Simulation summary

GGA-PBEsol predicts that TiZrN2 (titanium zirconium nitride) (P-6m2) has a unit cell volume of 42.20 Å³ and a number of formula units Z of 1.
HSE predicts that CdCN2 (R-3m) has a unit cell volume (hexagonal axes) of 160.0 Å³ and a number of formula units Z of 3.
PET-MAD-S 1.6 (machine-learned potential) gives Cd2Al3GaS8 (cadmium aluminum gallium sulfide) (C2) a unit-cell volume (28 atoms) of 637.7 Å³ and a volume per atom of 22.77 Å³.
r2SCAN+U predicts that Cs2NaPu3O12 (cesium sodium plutonium oxide) (R-3m) has a conventional cell volume (hexagonal axes, Z = 3) of 982.8 Å³.
r²SCAN gives K3HTe (Pm-3m) a unit cell volume (5 atoms) of 152.1 Å³ and a volume per atom of 30.42 Å³.
r²SCAN predicts that CaAu2Sb (calcium gold antimonide) (Fm-3m) has a volume of the unit cell (Z = 4) of 351.0 Å³.
r2SCAN+rVV10 predicts that C26H22N4O2 (P-1) has a conventional cell volume of 495.7 Å³ and a number of atoms in the cell of 54.
GGA-PBEsol gives LaMnCoGe2 (lanthanum manganese cobalt germanide) (I-4m2) a unit cell volume (10 atoms) of 171.1 Å³.
r²SCAN gives ZnTi4SiC2 (P-6m2) a volume of the conventional unit cell (8 atoms) of 106.4 Å³.
TPSS gives h-BN-type magnesium monoxide a unit-cell volume (Z = 2) of 44.83 Å³.
HSE predicts that Cu3Sn intermetallic (I4/mmm) has a unit cell volume (8 atoms) of 115.6 Å³.
GGA-PBEsol predicts that Cu2ZnO4 (copper zinc oxide) (Fd-3m) has a cell volume V (56 atoms) of 568.5 Å³.
LDA predicts that Si4C3Ge (P3m1) has a cell volume V (8 atoms) of 101.5 Å³ and a volume per atom of 12.69 Å³.
LDA predicts that SnMn4Mg4Si2Ge (I4mm) has a unit cell volume of 374.6 Å³, a number of atoms in the cell of 24 and a volume per atom of 15.61 Å³.
LDA gives CdPbSn (Fmmm) a cell volume of 623.7 Å³ and a number of atoms in the cell of 24.
r²SCAN predicts that Mg4Pt2AlSi (magnesium platinum aluminum silicide) (P-6m2) has a volume of the conventional unit cell of 138.2 Å³ and a number of atoms in the cell of 8.